- Hf2CS [R3m]: DFT-LDA volume of the unit cell (hexagonal axes, 12 atoms) 169.7 Å³, volume per atom 14.14 Å³
- NiSbS [P213]: r2SCAN meta-GGA volume of the unit cell (12 atoms) 208.9 Å³
- lanthanum ytterbium sulfide La2YbS4 [I-42d]: r2SCAN meta-GGA volume of the unit cell 649.6 Å³, number of formula units Z 4
- iridium osmium oxide IrOs2O6 [P4_2/mnm]: r2SCAN meta-GGA volume of the unit cell 191.5 Å³, number of formula units Z 2, volume per atom 10.64 Å³
- gray antimony (Sb): PET-OMat-S (machine-learned potential) volume of the unit cell (hexagonal axes, 6 atoms) 192.2 Å³
- ruthenium palladium iridium silicide RuPd4IrSi3 [Amm2]: r2SCAN meta-GGA volume of the unit cell 254.4 Å³, number of formula units Z 2
- ordered Na0.5Li2.5Sb [P3m1]: MACE-MPA-0+D3(BJ) (machine-learned potential) volume of the unit cell (8 atoms) 158.2 Å³, volume per atom 19.77 Å³
- rubidium tungsten oxide Rb2WO4 [Fd-3m]: DFT (PBE) volume of the unit cell 1150 Å³, number of atoms in the cell 56
- titanium tungsten silicide Ti2WSi6 [C222]: SevenNet-0 (machine-learned potential) volume of the unit cell (18 atoms) 251.5 Å³
- tantalum arsenide TaAs2 [C2/m]: DFT (PBEsol) volume of the unit cell (Z = 4) 212.3 Å³
- zinc-blende GaSb [F-43m]: DFT (PBE) volume of the unit cell 240.2 Å³, number of atoms in the cell 8
- Ba3OsRu2Rh3P6 [F222]: HSEsol volume of the unit cell 1153 Å³, number of formula units Z 4
- zinc-blende GaN [F-43m]: DFT-LDA volume of the unit cell 89.80 Å³, number of formula units Z 4
- Ga4SbP3 [Pmn2_1]: r²SCAN+rVV10 volume of the unit cell 350.4 Å³, number of formula units Z 2
- B2 ScAg: r2SCAN meta-GGA volume of the unit cell (Z = 1) 39.79 Å³
- intermetallic Zr3Zn [Pm-3n]: r²SCAN-L volume of the unit cell 165.8 Å³, number of formula units Z 2